When ZrSi2GeO8 in P-1 is calculated with r2SCAN, the volume of the conventional unit cell is 111.9 Å³, the number of formula units Z is 1 and the volume per atom is 9.324 Å³. We ran r2SCAN on MgTaN2 in R-3m and found that its cell volume V (hexagonal axes) is 124.4 Å³, its number of formula units Z is 3 and its volume per atom is 10.37 Å³. We ran PBE on SrCuSn2 in Cmcm and found that its cell volume V is 418.6 Å³ and its number of formula units Z is 4. We ran rev-vdW-DF2 on Ge8S2Se5Te in Pm and found that its unit-cell volume (16 atoms) is 375.6 Å³ and its volume per atom is 23.48 Å³. When diantimony tritelluride in R-3m is calculated with r2SCAN+rVV10, the unit cell volume (hexagonal axes) is 494.3 Å³ and the number of formula units Z is 3. When PtCu2 in Fm-3m is calculated with SCAN, the unit cell volume (12 atoms) is 185.2 Å³. When HfGe3Si4O16 in P1 is calculated with r2SCAN, the cell volume is 392.0 Å³ and the number of atoms in the cell is 24. When SrCu6 in P-31m is calculated with r2SCAN, the volume of the conventional unit cell is 119.1 Å³, the number of formula units Z is 1 and the volume per atom is 17.02 Å³. When KRb3Sr4Bi4 in I4mm is calculated with PBEsol, the volume of the conventional unit cell is 1102 Å³, the number of atoms in the cell is 24 and the volume per atom is 45.93 Å³. We ran RPBE on GeBiSbTe4 in I-4m2 and found that its conventional cell volume is 490.6 Å³ and its number of formula units Z is 2. We ran r2SCAN on Ta2Rh4Zn3 in C2/m and found that its cell volume V (18 atoms) is 260.5 Å³ and its volume per atom is 14.47 Å³. We ran r2SCAN+rVV10 on Y3CI3 in P21/m and found that its volume of the unit cell (Z = 2) is 392.7 Å³.